Computed values

Compound	Space group	Theory	Long-wavelength index of refraction	ε_inf	Optical constant n at 589 nm	Optical birefringence (λ → ∞)	Birefringence Δn at 589 nm	Abbe number V_d
Fr3Rb2IO6	C2/m	r²SCAN shifted to the HSE06 gap	1.81	3.28	1.85	0.022	0.028	31
α-BeSO4	-	r²SCAN shifted to the HSE06 gap	1.55	2.39	1.56	0.010	0.010	96